Simulation summary

Within DFT (PBEsol), NbVC2 in P-6m2 is found to have a density of 5.938 g cm⁻³, a ⟨d_NN⟩ of 2.066 Å, a lattice parameter a of 3.578 Å, a lattice parameter c of 4.233 Å and a mean V-site bond distance (CN = 4) of 2.079 Å.
RbMo3S3 in P63/m was studied in DFT (r2SCAN), where its density equals 4.92 g cm⁻³, its E_hull (compound itself excluded from the hull) equals -44 meV per atom and its crystal binding energy relative to isolated atoms equals 4.74 eV/atom.
Within r2SCAN+rVV10, Sr3AsN in Cmcm is found to have a volume per atom of 26.1 Å³/atom.
Ni3B in Pnma was studied in DFT (r2SCAN), where its density equals 8.49 g cm⁻³, its E_hull (compound itself excluded from the hull) equals -13 meV per atom, its crystal binding energy relative to isolated atoms equals 5.25 eV/atom and its density of states at the Fermi level equals 0.65 per eV per atom. As measured, it has a density of 8.2 g/cm³ (orthorhombic, theoretical density from lattice).